Calculated properties

Cr2NbN3 [P-6m2, no. 187] by r²SCAN => total spin moment 0.00 μB per formula unit
GdPtZn [Pnma, no. 62] by PBE+U => net magnetic moment 0.00 μB per formula unit
LiCuGe [F-43m] by r²SCAN => total magnetic moment 0.00 μB per formula unit
CaPaSb2 [P4/mmm, no. 123] by r²SCAN => net moment 0.00 μB/formula unit
Ru3SnC [Pm-3m] by r²SCAN => total spin moment per formula unit 0.00 μB
TlAgS [Pnma, no. 62] by r2SCAN+rVV10 => total spin moment per formula unit 0.00 μB
Cu2V2O7 [C2/m, no. 12] by vdW-DF (remark: doubtful: it relaxed to a cell whose proportions differ from the given one's by over 8%) => total magnetic moment per formula unit 0.00 μB
MnFePd [I4mm, no. 107] by GGA-PBEsol => total magnetic moment 0.00 μB/formula unit
TiAgSn [F-43m] by rev-vdW-DF2 (remark: not the ground state) => total magnetic moment per formula unit 0.60 μB
Ti2TaNbNi2Al10 [I4/mmm] by optB86b-vdW (remark: another spin order may be lower) => total spin moment per formula unit 1.77 μB
CrAt3 [R-3, no. 148] by r2SCAN+rVV10 => magnetic moment per formula unit 3.0 μB
Ba2Pb2ZrO6 [R-3] by r²SCAN => net moment m per formula unit 0.00 μB
AcO(NO3) [P-62c] by r²SCAN => total magnetic moment per formula unit 0.00 μB
Sc5Ga3 [P63/mcm, no. 193] by LAK => total spin moment 0.00 μB per formula unit
MnPd2Zn [P4/mmm] by r²SCAN => total spin moment per formula unit 0.00 μB
CoIrB2 [Pmc21, no. 26] by r²SCAN (remark: the magnetic order is undecided) => net magnetic moment 0.00 μB per formula unit
ErCo3B2 [P6/mmm, no. 191] by GGA-PBEsol (remark: doubtful) => net magnetisation 2.87 μB per formula unit
Ta6Co6Si [Cm, no. 8] by r²SCAN (remark: the magnetic order is undecided) => total magnetic moment per formula unit 2.74 μB
MgZn3Te4 [Pnma, no. 62] by r2SCAN+rVV10 => magnetic moment 0.00 μB per formula unit
Cu4CdZnSn2S8 [P-42m, no. 111] by r2SCAN+rVV10 => net magnetisation 0.00 μB per formula unit
MnScAlO4 [R3m, no. 160] by r2SCAN+U => net moment 0.00 μB/formula unit
HgPtTe [F-43m, no. 216] by r2SCAN+rVV10 => total spin moment 0.00 μB/formula unit
TmPt2Al [Fm-3m, no. 225] by GGA-PBE (remark: 4f moments left out) => magnetic moment per formula unit 0.00 μB
hauerite (MnS2) by rev-vdW-DF2 => net magnetisation 1.00 μB per formula unit